DFT results

r²SCAN run on ScAuBe in P63/mmc, no spin finished: D_calc = 8.63 g/cm^3, cohesive energy (E_coh) = 4.30 eV/atom, density of states at the Fermi level = 0.49 per eV per atom
GGA-PBE run on CaRuRhP2 in P4/nmm finished: D_calc = 6.30 g/cm^3, cohesive energy (E_coh) = 5.21 eV/atom, density of states at the Fermi level = 0.69 per eV per atom